trigonal C$_5$Si$_4$Sn (space group P3m1) was studied in DFT-r2SCAN, where its cell volume V equals 114.5 Å³ and its number of formula units Z equals 1.
Within r2SCAN+SOC, rhombohedral BaCu$_2$Mg (space group R$\bar{3}$m) is found to have a cell volume V (hexagonal axes) of 298.0 Å³ and a number of atoms in the cell of 12.
Within r2SCAN+U, triclinic Hf$_{11}$NiO$_{24}$ (space group P$\bar{1}$) is found to have a cell volume V (Z = 2) of 818.6 Å³.
Within PET-OMat-S (machine-learned potential), orthorhombic Si$_6$TiZr$_2$ (space group C222) is found to have a cell volume V of 287.3 Å³ and a number of formula units Z of 2.